Computed values

crystal, space group, method, result
tetragonal Co2Hf3Pd, "P4/mmm, tetragonal", r2SCAN, energy above hull (E_hull) 36 meV per atom; E_coh 5.91 eV atom⁻¹; DOS at EF 0.61 per eV per atom; γ_band 8.70 mJ/(mol K²); calculated density 12.63 g/cm^3; energy of formation including the spin-orbit interaction -0.474 eV atom⁻¹
triclinic CEu2O7V, "P-1, triclinic", r2SCAN, energy above hull (E_hull) 0.0 meV per atom; E_coh 6.11 eV atom⁻¹; DOS at EF 0.93 per eV per atom; γ_band 24.2 mJ/(mol K²); calculated density 5.62 g/cm^3
monoclinic AsLa6Sb2Se3, "C2/m, monoclinic", r²SCAN+rVV10, energy above hull (E_hull) 15 meV per atom; E_coh 5.47 eV atom⁻¹; DOS at EF 0.40 per eV per atom; γ_band 11.4 mJ/(mol K²); calculated density 6.29 g/cm^3; energy of formation including the spin-orbit interaction -1.964 eV atom⁻¹
orthorhombic AgMg3Zn, "Cmcm, orthorhombic", r2SCAN, energy above hull (E_hull) 44 meV per atom; E_coh 2.00 eV atom⁻¹; DOS at EF 0.30 per eV per atom; γ_band 3.55 mJ/(mol K²); calculated density 4.38 g/cm^3
CaIr2Si2, P4/nmm, r2SCAN, energy above hull (E_hull) 53 meV per atom; E_coh 6.10 eV atom⁻¹; DOS at EF 0.41 per eV per atom; γ_band 4.85 mJ/(mol K²); calculated density 9.54 g/cm^3; energy of formation including the spin-orbit interaction -0.955 eV atom⁻¹
cubic Cu3LaO12Pd4, "Im-3, cubic", r2SCAN, energy above hull (E_hull) 3 meV per atom; E_coh 4.31 eV atom⁻¹; DOS at EF 0.26 per eV per atom; γ_band 12.2 mJ/(mol K²); calculated density 7.35 g/cm^3
cubic Ba2PdPtSr6, "Fm-3m, cubic", r2SCAN, energy above hull (E_hull) 31 meV per atom; E_coh 2.82 eV atom⁻¹; DOS at EF 0.57 per eV per atom; γ_band 13.3 mJ/(mol K²); calculated density 3.97 g/cm^3; energy of formation including the spin-orbit interaction -0.340 eV atom⁻¹
Ni8Si2Sb, C2/m, r2SCAN, energy above hull (E_hull) 76 meV per atom; E_coh 4.75 eV atom⁻¹; DOS at EF 0.66 per eV per atom; γ_band 17.2 mJ/(mol K²); calculated density 8.42 g/cm^3; energy of formation including the spin-orbit interaction -0.286 eV atom⁻¹
LiNb8O14, Pbam, r2SCAN, energy above hull (E_hull) 55 meV per atom; E_coh 6.65 eV atom⁻¹; DOS at EF 0.17 per eV per atom; γ_band 9.4 mJ/(mol K²); calculated density 5.78 g/cm^3
tetragonal La4O2Sn3Sr2, "I4/mmm, tetragonal", r2SCAN, energy above hull (E_hull) 44 meV per atom; E_coh 4.84 eV atom⁻¹; DOS at EF 0.20 per eV per atom; γ_band 5.3 mJ/(mol K²); calculated density 5.62 g/cm^3; energy of formation including the spin-orbit interaction -1.680 eV atom⁻¹
YZn9Al2, I41/amd, r2SCAN, energy above hull (E_hull) 50 meV per atom; E_coh 2.22 eV atom⁻¹; DOS at EF 0.22 per eV per atom; γ_band 6.4 mJ/(mol K²); calculated density 6.44 g/cm^3
tetragonal AgPd2Rh, "P4/mmm, tetragonal", r2SCAN, energy above hull (E_hull) 65 meV per atom; E_coh 4.10 eV atom⁻¹; DOS at EF 0.52 per eV per atom; γ_band 4.92 mJ/(mol K²); calculated density 11.51 g/cm^3
tetragonal Ga2LaNi2, "P4/nmm, tetragonal", r2SCAN, energy above hull (E_hull) 9 meV per atom; E_coh 4.35 eV atom⁻¹; DOS at EF 0.69 per eV per atom; γ_band 8.10 mJ/(mol K²); calculated density 7.58 g/cm^3
Li2AgMnCl6, P1, r²SCAN+U, energy above hull (E_hull) 22 meV per atom; DOS at EF 0.15 per eV per atom; γ_band 3.4 mJ/(mol K²); calculated density 3.11 g/cm^3
tetragonal CaMgY2, "P4mm, tetragonal", r2SCAN, energy above hull (E_hull) 56 meV per atom; E_coh 3.01 eV atom⁻¹; DOS at EF 0.85 per eV per atom; γ_band 8.04 mJ/(mol K²); calculated density 3.06 g/cm^3
rhombohedral Au3BaSi, "R3m, rhombohedral", r2SCAN, energy above hull (E_hull) 0.0 meV per atom; E_coh 4.00 eV atom⁻¹; DOS at EF 0.29 per eV per atom; γ_band 3.35 mJ/(mol K²); calculated density 10.77 g/cm^3; energy of formation including the spin-orbit interaction -0.610 eV atom⁻¹
CaLa2Zn8, Immm, r2SCAN, energy above hull (E_hull) 40 meV per atom; E_coh 2.30 eV atom⁻¹; DOS at EF 0.59 per eV per atom; γ_band 15.2 mJ/(mol K²); calculated density 6.07 g/cm^3
trigonal As2Ni3Y, "P-3m1, trigonal", r2SCAN, energy above hull (E_hull) 60 meV per atom; E_coh 4.68 eV atom⁻¹; DOS at EF 0.54 per eV per atom; γ_band 7.68 mJ/(mol K²); calculated density 7.74 g/cm^3
Rh4Zn3Sn, P4/mmm, r2SCAN, energy above hull (E_hull) 0.0 meV per atom; E_coh 4.21 eV atom⁻¹; DOS at EF 0.30 per eV per atom; γ_band 5.68 mJ/(mol K²); calculated density 10.71 g/cm^3; energy of formation including the spin-orbit interaction -0.522 eV atom⁻¹
monoclinic Au7Ca3Ga4, "C2/m, monoclinic", r2SCAN, energy above hull (E_hull) 12 meV per atom; E_coh 3.59 eV atom⁻¹; DOS at EF 0.36 per eV per atom; γ_band 11.8 mJ/(mol K²); calculated density 10.6 g/cm^3; energy of formation including the spin-orbit interaction -0.634 eV atom⁻¹
tetragonal AmFrSe4, "P4/nbm, tetragonal", r²SCAN+rVV10, energy above hull (E_hull) 2 meV per atom; DOS at EF 0.39 per eV per atom; γ_band 5.46 mJ/(mol K²); calculated density 7.08 g/cm^3; energy of formation including the spin-orbit interaction -1.215 eV atom⁻¹
orthorhombic Cu3GaY2, "Fmmm, orthorhombic", r2SCAN, energy above hull (E_hull) 39 meV per atom; E_coh 4.17 eV atom⁻¹; DOS at EF 0.62 per eV per atom; γ_band 8.82 mJ/(mol K²); calculated density 6.41 g/cm^3
tetragonal AgTiZr4, "P4/mmm, tetragonal", r2SCAN, energy above hull (E_hull) 50 meV per atom; E_coh 5.05 eV atom⁻¹; DOS at EF 1.00 per eV per atom; γ_band 14.16 mJ/(mol K²); calculated density 6.74 g/cm^3
orthorhombic CoFeIrV, "Pmmm, orthorhombic", r2SCAN, energy above hull (E_hull) 165 meV per atom; E_coh 5.54 eV atom⁻¹; DOS at EF 0.73 per eV per atom; γ_band 6.88 mJ/(mol K²); calculated density 11.89 g/cm^3; energy of formation including the spin-orbit interaction -0.246 eV atom⁻¹
orthorhombic Fe6Si5V, "Immm, orthorhombic", r2SCAN, energy above hull (E_hull) 7 meV per atom; E_coh 4.97 eV atom⁻¹; DOS at EF 0.14 per eV per atom; γ_band 4.0 mJ/(mol K²); calculated density 6.97 g/cm^3
monoclinic FeGa4Y, "P2_1/m, monoclinic", r2SCAN, energy above hull (E_hull) 73 meV per atom; E_coh 3.73 eV atom⁻¹; DOS at EF 0.31 per eV per atom; γ_band 4.44 mJ/(mol K²); calculated density 6.80 g/cm^3
monoclinic Au2Br6Cu, "P2_1/c, monoclinic", r²SCAN+rVV10, energy above hull (E_hull) 23 meV per atom; E_coh 2.51 eV atom⁻¹; DOS at EF 0.06 per eV per atom; γ_band 1.35 mJ/(mol K²); calculated density 6.43 g/cm^3; energy of formation including the spin-orbit interaction -0.211 eV atom⁻¹
trigonal Ga2MgPt2Sr, "P-3m1, trigonal", r2SCAN, energy above hull (E_hull) 0.0 meV per atom; E_coh 4.31 eV atom⁻¹; DOS at EF 0.38 per eV per atom; γ_band 5.40 mJ/(mol K²); calculated density 8.80 g/cm^3; energy of formation including the spin-orbit interaction -0.866 eV atom⁻¹
tetragonal Ag3La4, "I4/mmm, tetragonal", r2SCAN, energy above hull (E_hull) 62 meV per atom; E_coh 3.65 eV atom⁻¹; DOS at EF 0.80 per eV per atom; γ_band 13.23 mJ/(mol K²); calculated density 7.03 g/cm^3
orthorhombic B4CaLaRu6, "Pmmm, orthorhombic", r2SCAN, energy above hull (E_hull) 55 meV per atom; E_coh 6.08 eV atom⁻¹; DOS at EF 0.67 per eV per atom; γ_band 18.8 mJ/(mol K²); calculated density 8.60 g/cm^3
trigonal F9LiPb2Rb3, "P-3m1, trigonal", r2SCAN, energy above hull (E_hull) 81 meV per atom; E_coh 3.84 eV atom⁻¹; DOS at EF 0.28 per eV per atom; γ_band 9.9 mJ/(mol K²); calculated density 5.28 g/cm^3; energy of formation including the spin-orbit interaction -2.636 eV atom⁻¹
UPu2N4, Pbam, r2SCAN, energy above hull (E_hull) 0.0 meV per atom; E_coh 6.05 eV atom⁻¹; DOS at EF 0.78 per eV per atom; γ_band 12.88 mJ/(mol K²); calculated density 12.57 g/cm^3; energy of formation including the spin-orbit interaction -1.649 eV atom⁻¹